Calculated properties

- Hf4ZrN4 [I4/m, No. 87]: r2SCAN unit cell volume 233.6 Å³, number of atoms in the cell 18
- CsTlAlF5 [P-6m2, No. 187]: r2SCAN unit cell volume 305.8 Å³, number of formula units Z 2, volume per atom 19.11 Å³
- K3NaIn2Br6 [C2/m]: r2SCAN+rVV10 unit cell volume 809.0 Å³, number of formula units Z 2
- ScGeSbTe4 [Cmme, No. 67]: PET-OMat-S (machine-learned potential) unit cell volume (28 atoms) 862.6 Å³
- IrGe4 [P3121, No. 152]: r2SCAN unit cell volume (15 atoms) 262.7 Å³
- FeNi6Ga [Fm-3m]: PBE unit cell volume 361.9 Å³, number of formula units Z 4, volume per atom 11.31 Å³
- hexagonal-diamond Ge [P63/mmc, No. 194]: GFN1-xTB (tight binding) unit cell volume 97.38 Å³, number of atoms in the cell 4
- cubic perovskite CsCaCl3: r2SCAN+rVV10 unit cell volume 154.6 Å³, number of atoms in the cell 5